Computed values

Q: What does DFT-r2SCAN give for CuIn$_2$S$_4$ in Fd-3m, #227?
A: The mean Bader charge on copper atoms is 0.69 e, the mean Bader charge on indium atoms is 1.42 e and the mean Bader charge on sulfur atoms is -0.88 e.

Q: What does DFT-r2SCAN give for ZrSiAs2 in Pm?
A: The mean Bader charge on zirconium atoms is 1.69 e, the mean Bader charge on silicon atoms is 0.48 e and the mean Bader charge on arsenic atoms is -1.08 e.

Q: What does r2SCAN+rVV10 give for GeLa$_4$Sb$_2$ in I-42d, #122?
A: The mean Bader charge on lanthanum atoms is 1.33 e, the mean Bader charge on germanium atoms is -1.91 e and the mean Bader charge on antimony atoms is -1.71 e.

Task: estimate the DFT-r2SCAN result for IrMg$_2$Y in Cmcm, #63.
Answer: mean Bader charge on yttrium atoms 1.52 e, mean Bader charge on magnesium atoms 1.22 e and mean Bader charge on iridium atoms -3.95 e

Q: What does DFT-r2SCAN give for CrRuV$_6$ in Pm-3, #200?
A: The mean Bader charge on vanadium atoms is 0.46 e, the mean Bader charge on chromium atoms is -0.77 e and the mean Bader charge on ruthenium atoms is -2.02 e.

Task: estimate the DFT-r2SCAN result for NbP$_{12}$Ru$_2$ in C2/c, #15.
Answer: mean Bader charge on niobium atoms 1.37 e, mean Bader charge on ruthenium atoms 0.18 e and mean Bader charge on phosphorus atoms -0.15 e

Q: What does DFT-r2SCAN give for Cu$_3$MgY$_2$ in P-3m1, #164?
A: The mean Bader charge on yttrium atoms is 1.53 e, the mean Bader charge on magnesium atoms is 1.48 e and the mean Bader charge on copper atoms is -1.51 e.

Q: What does DFT-r2SCAN give for Ca3Au2Ga7 in R-3m?
A: The mean Bader charge on calcium atoms is 1.34 e, the mean Bader charge on gold atoms is -0.95 e and the mean Bader charge on gallium atoms is -0.30 e.